DFT results

formula; space group; system; method; result
MgO; Fm-3m; N_O–N_O; r²SCAN; minimum computed energy of the pair at 4.21 Å relative to the pair at its shortest separation (total charge -2) -0.20 eV
3C-SiC; -; B_C–P_Si; r²SCAN; minimum computed energy of the pair at 3.61 Å relative to the pair at its shortest separation (total charge 0) 0.85 eV
wurtzite AlN; -; Si_Al–V_Al; r²SCAN; minimum computed energy of the pair at 4.37 Å relative to the pair at its shortest separation (total charge -2) 0.56 eV